Computed values

CoNi2Pt (I4/mmm, tetragonal) was studied in r²SCAN+SOC, where its magnetocrystalline anisotropy constant equals -4.48 MJ/m³, its magneto-crystalline anisotropy energy E_MCA equals -0.45 meV per magnetic atom and its spin magnetisation equals 0.95 T.
Within r²SCAN+SOC, MnAu4In (P4/mmm, tetragonal) is found to have a magnetocrystalline anisotropy constant of -0.60 MJ/m³.
Na6VBr6Cl2 (Fm-3m, cubic) was studied in r²SCAN+SOC, where its magnetocrystalline anisotropy constant equals -0.0021 MJ/m³ and its magneto-crystalline anisotropy energy E_MCA equals -0.0049 meV per magnetic atom.
Within r²SCAN+SOC, VW2Se4S2 (P3m1) is found to have a magnetocrystalline anisotropy constant of -0.089 MJ/m³, a magneto-crystalline anisotropy energy E_MCA of -0.10 meV per magnetic atom and a spin magnetisation of 0.07 T.
Fe2Pt8Zn (C2/m, monoclinic) was studied in r²SCAN+SOC, where its magnetocrystalline anisotropy constant equals 2.26 MJ/m³, its magneto-crystalline anisotropy energy E_MCA equals 1.1 meV per magnetic atom, its anisotropy field Ba equals 9.0 T, its κ (magnetic hardness) equals 2.66, its theoretical limit of the magnetic energy product (BH)_max equals 80 kJ/m³ and its spin magnetisation equals 0.63 T.
Within r²SCAN+SOC, Mn2TiS4 (C2/m) is found to have a magnetocrystalline anisotropy constant of 0.12 MJ/m³.
Within r²SCAN+SOC, Hf4MnCu (P4/mmm, tetragonal) is found to have a magnetocrystalline anisotropy constant of 6.01 MJ/m³, a magneto-crystalline anisotropy energy E_MCA of 4.3 meV per magnetic atom, an anisotropy field Ba of 42 T, a κ (magnetic hardness) of 7.67, a theoretical limit of the magnetic energy product (BH)_max of 26 kJ/m³ and a spin magnetisation of 0.36 T.
Mn2Au6Zn (P42/mnm, tetragonal) was studied in r²SCAN+SOC, where its magnetocrystalline anisotropy constant equals 1.13 MJ/m³, its magneto-crystalline anisotropy energy E_MCA equals 0.52 meV per magnetic atom, its anisotropy field Ba equals 4.1 T, its κ (magnetic hardness) equals 1.73, its theoretical limit of the magnetic energy product (BH)_max equals 94 kJ/m³ and its spin magnetisation equals 0.69 T.
Within r²SCAN+SOC, FeTi3Te6 (R-3, rhombohedral) is found to have a magnetocrystalline anisotropy constant of 2.49 MJ/m³, a magneto-crystalline anisotropy energy E_MCA of 0.99 meV per magnetic atom and a spin magnetisation of 0.09 T.
Cu2ZnMnS4 (I-42m, tetragonal) was studied in r²SCAN+SOC, where its magnetocrystalline anisotropy constant equals 0.10 MJ/m³, its magneto-crystalline anisotropy energy E_MCA equals 0.093 meV per magnetic atom, its anisotropy field Ba equals 1.1 T, its κ (magnetic hardness) equals 1.51, its theoretical limit of the magnetic energy product (BH)_max equals 11 kJ/m³ and its spin magnetisation equals 0.24 T.
Co6NiRh (P-6m2, hexagonal) was studied in r²SCAN+SOC, where its magnetocrystalline anisotropy constant equals 0.41 MJ/m³, its magneto-crystalline anisotropy energy E_MCA equals 0.033 meV per magnetic atom, its anisotropy field Ba equals 0.64 T, its κ (magnetic hardness) equals 0.44, its theoretical limit of the magnetic energy product (BH)_max equals 506 kJ/m³ and its spin magnetisation equals 1.63 T.
Within r²SCAN+SOC, Fe2Pt (I41/amd, tetragonal) is found to have a magnetocrystalline anisotropy constant of -2.73 MJ/m³, a magneto-crystalline anisotropy energy E_MCA of -0.34 meV per magnetic atom and a spin magnetisation of 1.85 T.
WMnIr2 (I4/mmm, tetragonal) was studied in r²SCAN+SOC, where its magnetocrystalline anisotropy constant equals 8.97 MJ/m³.
Within r²SCAN+SOC, SrCo2As2 (I4/mmm, tetragonal) is found to have a magnetocrystalline anisotropy constant of 0.99 MJ/m³ and a magneto-crystalline anisotropy energy E_MCA of 0.28 meV per magnetic atom.
CsFeMo2O8 (P-3m1, trigonal) was studied in r²SCAN+SOC, where its magnetocrystalline anisotropy constant equals 0.026 MJ/m³ and its magneto-crystalline anisotropy energy E_MCA equals 0.037 meV per magnetic atom.
Within r²SCAN+SOC, MnCoGe4 (I4/m, tetragonal) is found to have a magnetocrystalline anisotropy constant of -0.78 MJ/m³, a magneto-crystalline anisotropy energy E_MCA of -0.22 meV per magnetic atom and a spin magnetisation of 0.12 T.
Within r²SCAN+SOC, BaMn2F6 (P-31m, trigonal) is found to have a magnetocrystalline anisotropy constant of -0.15 MJ/m³, a magneto-crystalline anisotropy energy E_MCA of -0.068 meV per magnetic atom and a spin magnetisation of 0.77 T.
Ba2MgIrO6 (Fm-3m, cubic) was studied in r²SCAN+SOC, where its magnetocrystalline anisotropy constant equals 2.42 MJ/m³ and its magneto-crystalline anisotropy energy E_MCA equals 2.0 meV per magnetic atom.
FePt3Zn (C2/c, monoclinic) was studied in r²SCAN+SOC, where its magnetocrystalline anisotropy constant equals 1.97 MJ/m³, its magneto-crystalline anisotropy energy E_MCA equals 0.89 meV per magnetic atom, its anisotropy field Ba equals 7.8 T, its κ (magnetic hardness) equals 2.48, its theoretical limit of the magnetic energy product (BH)_max equals 80 kJ/m³ and its spin magnetisation equals 0.64 T.
Within r²SCAN+SOC, Zr3Co2Ru (Cmmm, orthorhombic) is found to have a magnetocrystalline anisotropy constant of 0.028 MJ/m³, an anisotropy field Ba of 0.28 T, a κ (magnetic hardness) of 0.75, a theoretical limit of the magnetic energy product (BH)_max of 12 kJ/m³ and a spin magnetisation of 0.25 T.
ZnMnIn2O6 (R3, rhombohedral) was studied in r²SCAN+SOC, where its magnetocrystalline anisotropy constant equals 0.036 MJ/m³, its magneto-crystalline anisotropy energy E_MCA equals 0.025 meV per magnetic atom and its spin magnetisation equals 0.31 T.
ZnCr5S8 (I-4m2, tetragonal) was studied in r²SCAN+SOC, where its magnetocrystalline anisotropy constant equals 0.15 MJ/m³, its magneto-crystalline anisotropy energy E_MCA equals 0.048 meV per magnetic atom and its spin magnetisation equals 0.74 T.
Within r²SCAN+SOC, MnN2F2 (C2/m, monoclinic) is found to have a magnetocrystalline anisotropy constant of 0.0005 MJ/m³, a magneto-crystalline anisotropy energy E_MCA of 0.0002 meV per magnetic atom and a spin magnetisation of 0.80 T.
CoRuZnSn (F-43m) was studied in r²SCAN+SOC, where its magnetocrystalline anisotropy constant equals 0.24 MJ/m³ and its magneto-crystalline anisotropy energy E_MCA equals 0.086 meV per magnetic atom.